Calculated properties

KSrLaCl$_{6}$ (P-31c) by r2SCAN+rVV10 → K-site V$_{zz}$ 0.67 ×10²¹ V/m², EFG asymmetry parameter η at the K site 0.00, magnitude of C$_{Q}$(K) 0.982 MHz, position of the highest-frequency peak in the potassium NQR spectrum 0.491 MHz, Sr-site V$_{zz}$ 2.40 ×10²¹ V/m², EFG asymmetry parameter η at the Sr site 0.00
Zr$_{2}$Rh$_{3}$Ge (P6$_{3}$/mmc) by r²SCAN → Zr-site V$_{zz}$ 1.48 ×10²¹ V/m², EFG asymmetry parameter η at the Zr site 0.00, magnitude of C$_{Q}$(Zr) 6.31 MHz, position of the highest-frequency peak in the zirconium NQR spectrum 1.89 MHz, Rh-site V$_{zz}$ -5.14 ×10²¹ V/m², EFG asymmetry parameter η at the Rh site 0.32
Ta$_{2}$RhPt$_{6}$ (C2/m) by r²SCAN → Ta-site V$_{zz}$ -5.00 ×10²¹ V/m², magnitude of C$_{Q}$(Ta) 383 MHz, position of the highest-frequency peak in the tantalum NQR spectrum 76.2 MHz, Rh-site V$_{zz}$ -7.22 ×10²¹ V/m², EFG asymmetry parameter η at the Rh site 0.26
NbNi$_{2}$Zn$_{2}$ (Cmmm) by r²SCAN → Nb-site V$_{zz}$ -3.14 ×10²¹ V/m², EFG asymmetry parameter η at the Nb site 0.38, magnitude of C$_{Q}$(Nb) 24.3 MHz, position of the highest-frequency peak in the niobium NQR spectrum 4.00 MHz, Ni-site V$_{zz}$ 0.56 ×10²¹ V/m², EFG asymmetry parameter η at the Ni site 0.55
FrTcF$_{6}$ (R-3m) by r²SCAN → Fr-site V$_{zz}$ 8.20 ×10²¹ V/m², EFG asymmetry parameter η at the Fr site 0.20, Tc-site V$_{zz}$ 19.5 ×10²¹ V/m², EFG asymmetry parameter η at the Tc site 0.08, magnitude of C$_{Q}$(Tc) 60.8 MHz, position of the highest-frequency peak in the technetium NQR spectrum 10.1 MHz
TaPd$_{9}$Sn$_{2}$ (P4/mmm) by r²SCAN → Ta-site V$_{zz}$ 1.13 ×10²¹ V/m², EFG asymmetry parameter η at the Ta site 0.00, magnitude of C$_{Q}$(Ta) 86.3 MHz, position of the highest-frequency peak in the tantalum NQR spectrum 18.5 MHz, Sn-site V$_{zz}$ 0.59 ×10²¹ V/m², EFG asymmetry parameter η at the Sn site 0.00
GdBi3V4O16 (C222) by r²SCAN → Gd-site V$_{zz}$ 6.24 ×10²¹ V/m², EFG asymmetry parameter η at the Gd site 0.21, magnitude of C$_{Q}$(Gd) 192 MHz, position of the highest-frequency peak in the gadolinium NQR spectrum 96.6 MHz
ScZrGaAl (P2/m) by r²SCAN → Sc-site V$_{zz}$ -1.54 ×10²¹ V/m², EFG asymmetry parameter η at the Sc site 0.00, magnitude of C$_{Q}$(Sc) 8.17 MHz, position of the highest-frequency peak in the scandium NQR spectrum 1.75 MHz, Zr-site V$_{zz}$ -3.95 ×10²¹ V/m², EFG asymmetry parameter η at the Zr site 0.45
W$_{2}$AlB (P6$_{3}$/mmc) by r²SCAN → W-site V$_{zz}$ 10.1 ×10²¹ V/m², EFG asymmetry parameter η at the W site 0.00, Al-site V$_{zz}$ -3.58 ×10²¹ V/m², EFG asymmetry parameter η at the Al site 0.00, magnitude of C$_{Q}$(Al) 12.7 MHz, position of the highest-frequency peak in the aluminum NQR spectrum 3.80 MHz
AgIrO$_{3}$ (P-1) by r²SCAN → Ag-site V$_{zz}$ 4.40 ×10²¹ V/m², EFG asymmetry parameter η at the Ag site 0.91
C14H15BrN2O (P21) by r2SCAN+rVV10 → O-site V$_{zz}$ 16.4 ×10²¹ V/m², EFG asymmetry parameter η at the O site 0.92, magnitude of C$_{Q}$(O) 10.1 MHz, position of the highest-frequency peak in the oxygen NQR spectrum 2.72 MHz, Br-site V$_{zz}$ 73.8 ×10²¹ V/m², EFG asymmetry parameter η at the Br site 0.05
MnMoO4 (Cmcm) by r2SCAN+U → Mn-site V$_{zz}$ -2.54 ×10²¹ V/m², EFG asymmetry parameter η at the Mn site 0.80, magnitude of C$_{Q}$(Mn) 20.3 MHz, position of the highest-frequency peak in the manganese NQR spectrum 5.54 MHz, Mo-site V$_{zz}$ 3.25 ×10²¹ V/m², EFG asymmetry parameter η at the Mo site 0.50